With r2SCAN, we obtain for A15 V3Si (Pm-3n) a cell volume V (8 atoms) of 102.4 Å³ and a volume per atom of 12.80 Å³.
Calculations on IrCo3Ni (R3m) with PBEsol yield a cell volume V (hexagonal axes, 15 atoms) of 171.7 Å³ and a volume per atom of 11.44 Å³.
With r2SCAN, we obtain for matlockite-type SrClF (P4/nmm, No. 129) a unit cell volume (Z = 2) of 118.6 Å³.
With r2SCAN, we obtain for CrMnSb2O8 (Cmmm, No. 65) (remark: not the ground state) a unit-cell volume of 264.1 Å³, a number of formula units Z of 2 and a volume per atom of 11.01 Å³.
With r2SCAN, we obtain for HgZnO2 (R-3m) a unit-cell volume (hexagonal axes, 12 atoms) of 161.4 Å³ and a volume per atom of 13.45 Å³.
Calculations on ZrB (R-3m, No. 166) with optB86b-vdW yield a unit cell volume (hexagonal axes, Z = 6) of 165.0 Å³ and a volume per atom of 13.75 Å³.
With PBEsol, we obtain for HfLiNi (I4mm, No. 107) a unit cell volume (Z = 2) of 88.81 Å³ and a volume per atom of 14.80 Å³.
Calculations on Pt (Fm-3m, No. 225) with SevenNet-l3i5 (machine-learned potential) yield a unit cell volume (4 atoms) of 62.90 Å³ and a volume per atom of 15.73 Å³.